Simulation summary

- Ba₂ZnAl in P4/mmm: LAK cell volume V 148.2 Å³, number of formula units Z 1